crystal	space group	system	method	remark	result	experimental value
Cr₂Ti	Fd3̄m, cubic	Rh(Ti) center, on 1 of 8 sublattice sites	DFT-r2SCAN	-	density of states within about 0.4 eV of the Fermi energy 0.806 states/eV per atom	-
Nb5Ge	Cmmm	neutral Ge vacancy, 24-atom cell	DFT-HSE06	-	density of states within about 0.4 eV of the Fermi energy 0.664 states/eV per atom	-
Ti3TaC2N2	R-3m	Nb substituting for Ta, 1 in 4	r2SCAN+SOC	-	density of states within about 0.4 eV of the Fermi energy 0.363 states/eV per atom	-
RuTa₂	Fmmm, orthorhombic	-	rev-vdW-DF2	-	density of states within about 0.4 eV of the Fermi energy 0.825 states/eV per atom	-
AuSb₂Sn₃	I4/mmm, tetragonal	Mg(Sn) center (next to 4 Au and 2 Sb), on 1 of 15 sublattice sites	rev-vdW-DF2	-	density of states within about 0.4 eV of the Fermi energy 0.462 states/eV per atom	-
MoS₃TaTe	P2/m, monoclinic	W(Mo) center, on 1 of 4 sublattice sites	HSE06+D3(BJ)	doubtful: the cells may differ in a second way, such as a distortion that only some of them made, so their differences needn't come from the stated change	density of states within about 0.4 eV of the Fermi energy 0.267 states/eV per atom	-
NbS₃TeW	Pmm2, orthorhombic	Fe(W) center (6-fold site), 25% Fe-doped	DFT-HSE06	-	density of states within about 0.4 eV of the Fermi energy 0.235 states/eV per atom	-
Al₆CuIr	P4/mmm, tetragonal	-	DFT-HSE06	-	density of states within about 0.4 eV of the Fermi energy 0.335 states/eV per atom	-
BiInNi	F4̄3m, cubic	Al(Ni) center, on 1 of 8 sublattice sites	DFT-r2SCAN	-	density of states within about 0.4 eV of the Fermi energy 0.437 states/eV per atom	-
Sr3Sn5	Cmcm	In substituting for Sn (11-fold site), 1 in 20	TM	-	density of states within about 0.4 eV of the Fermi energy 0.418 states/eV per atom	-
Cu₄In₄Mg₃Pb₃	Cm, monoclinic	Cm ordered phase, 38% dissimilar pairs	DFT (LDA)	-	density of states within about 0.4 eV of the Fermi energy 0.347 states/eV per atom	-
C₂Mo₃N₂Ti₅	C2, monoclinic	B(C) center (next to 3 Mo and 3 Ti), on 1 of 6 sublattice sites	DFT-PBEsol	-	density of states within about 0.4 eV of the Fermi energy 0.636 states/eV per atom	-
Ag₃Al₄	R3, rhombohedral	Al(Ag)⁰ center, 28 atoms/cell	r2SCAN+SOC	-	density of states within about 0.4 eV of the Fermi energy 0.323 states/eV per atom	-
AsCr₂	Fm3̄m, cubic	-	DFT-HSE06	not the ground state	density of states within about 0.4 eV of the Fermi energy 0.330 states/eV per atom; spin polarization P close to the Fermi level -43.84 %; largest local magnetic moment (spin contribution) 3.261 Bohr magnetons	AsCr2 (Cu2Sb type, P4/nmm): ordered moment 0.4 μB (for Cr, site M(I))
Al₃AuNi₄	P4/mmm, tetragonal	Vac(Au)⁰ center, 32 atoms/cell	DFT-r2SCAN	doubtful: the average over energy may be far from the value at the Fermi level itself, and can even change the other way	density of states within about 0.4 eV of the Fermi energy 0.464 states/eV per atom	-
CuS₄Sn₂	I4₁/amd, tetragonal	Ag(Cu) center, on 1 of 4 sublattice sites	DFT-r2SCAN	-	density of states within about 0.4 eV of the Fermi energy 0.382 states/eV per atom	-